Within rVV10, Sb2Se2Te (space group R3m) (-1.2% uniaxial strain along [1-100]) is found to have a minimum optical phonon frequency ω_min at the Γ point (imaginary modes negative) of 44.02 cm^-1. ZnBe3P2N6 (space group P1, No. 1) was studied in AFQMC on the volume (with the RPA's size correction), where its V0 (AFQMC) equals 8.48 A^3/atom, its relative change in cell volume on going from DFT to auxiliary-field QMC equals 0.4 % and its auxiliary-field QMC bulk modulus B equals 210 GPa. Within r²SCANh, SrMg40Zn7N32 (space group Imm2, No. 44) is found to have a ΔHf of -0.68 eV atom⁻¹. CaSc2Pd3 (space group P4/mmm, No. 123) was studied in r2SCAN meta-GGA, where its abs(CQ) for Sc equals 4.24 MHz and its Sc NQR frequency ν_NQR (highest line) equals 0.909 MHz.